Cd2La2Sb2N (I4/mmm)
functional: hybrid DFT (HSE06)
average DOS within approximately ±0.2 eV of the Fermi level: 0.331 states/eV per atom
G_VRH: 31.30 GPa
Hill-averaged Young's modulus: 79.64 GPa
C11: 92.19 GPa
C12: 49.77 GPa
C13: 29.78 GPa

Y2ZrIr3 (P-3m1)
functional: r²SCAN+SOC
average DOS within approximately ±0.2 eV of the Fermi level: 0.619 states/eV per atom

Mo2CrRhN (P4/mmm)
functional: MN15-L
remark: doubtful
average DOS within approximately ±0.2 eV of the Fermi level: 0.714 states/eV per atom
spin polarization ratio near the Fermi energy: -5.35 %
largest single-site spin moment (m_max): 2.841 Bohr magnetons

BaIr2Sn2 (Fddd)
functional: r²SCAN+D3(BJ)
average DOS within approximately ±0.2 eV of the Fermi level: 0.566 states/eV per atom

TiZr3N4 (Pmmm)
functional: DFT (PBEsol)
average DOS within approximately ±0.2 eV of the Fermi level: 0.352 states/eV per atom

PdSe (Fm-3m)
functional: vdW-DF3-opt2
average DOS within approximately ±0.2 eV of the Fermi level: 0.582 states/eV per atom
mean Fermi velocity ⟨vF⟩: 9.338 10⁵ m/s

YScSi (I4/mmm)
functional: DFT (PBEsol)
average DOS within approximately ±0.2 eV of the Fermi level: 1.300 states/eV per atom

Ga2AlAsSb2 (I-4m2), [110] axis strained uniaxially by -3%
functional: hybrid DFT (HSE06)
average DOS within approximately ±0.2 eV of the Fermi level: 0.343 states/eV per atom

MgScCu2Ga2 (P-3m1), (11-20) surface, 6.4 Å slab
functional: hybrid DFT (HSE06)
average DOS within approximately ±0.2 eV of the Fermi level: 0.461 states/eV per atom

PtPd5 (C2/m), (010) surface, 8.2 Å film
functional: r²SCAN+SOC
average DOS within approximately ±0.2 eV of the Fermi level: 1.964 states/eV per atom

LuZrZn6 (P-6m2)
functional: hybrid DFT (HSE06)
average DOS within approximately ±0.2 eV of the Fermi level: 0.331 states/eV per atom

MnPtCu2 (P4/mmm), at 10 gigapascals
functional: mTASK
average DOS within approximately ±0.2 eV of the Fermi level: 0.175 states/eV per atom
mean Fermi velocity ⟨vF⟩: 8.833 10⁵ m/s
spin polarization ratio near the Fermi energy: -6.13 %
largest single-site spin moment (m_max): 4.272 Bohr magnetons